Calculated properties

cubic PdAs2(111)/hexagonal WS2(0001) by r2SCAN+rVV10 => smallest cross-interface atomic separation 2.28 Å, interface dipole Δ 0.15 eV